[r2SCAN shifted to the HSE06 gap] NaLa2(CO3)3F (space group P-6m2): n(E ⊥ c) at 589 nm = 1.76, refractive index n in the crystallographic c direction at λ = 589 nm = 1.59
[r2SCAN shifted to the HSE06 gap] Sr3O2(AsO4) (space group Cmc2_1, No. 36): real part of the refractive index for E ∥ a at 589 nm = 1.74, refractive index n along [010] at λ = 589 nm = 1.72, refractive index n in the crystallographic c direction at λ = 589 nm = 3.08